Calculated properties

1. CdZnGe2P4 [I-4]: r2SCAN electron DOS effective mass 0.43 m₀, conduction band effective density of states N$_c$ at 300 K 7.2e+18 cm^-3, energy separation between the two lowest conduction bands 0.30 eV, effective mass of a hole (m*$_h$) 0.46 m₀, valence band DOS mass 0.75 m₀, N$_v$ at 300 K 1.6e+19 cm^-3
2. C21H12ClN3O [P-1]: r2SCAN+rVV10 electron DOS effective mass 11 m₀, conduction band effective density of states N$_c$ at 300 K 9.4e+20 cm^-3, energy separation between the two lowest conduction bands 0.04 eV, effective mass of a hole (m*$_h$) 19 m₀, valence band DOS mass 9.4 m₀, N$_v$ at 300 K 7.3e+20 cm^-3
3. RbPrBeF6 [P21/m]: r2SCAN electron DOS effective mass 0.83 m₀, conduction band effective density of states N$_c$ at 300 K 1.9e+19 cm^-3, energy separation between the two lowest conduction bands 0.19 eV, effective mass of a hole (m*$_h$) 14 m₀, valence band DOS mass 9.5 m₀, N$_v$ at 300 K 7.4e+20 cm^-3
4. C10H10B2N4 [P21/m]: r2SCAN+rVV10 electron DOS effective mass 8.5 m₀, conduction band effective density of states N$_c$ at 300 K 6.2e+20 cm^-3, energy separation between the two lowest conduction bands 0.00 eV, effective mass of a hole (m*$_h$) 6.3 m₀, valence band DOS mass 6.4 m₀, N$_v$ at 300 K 4.1e+20 cm^-3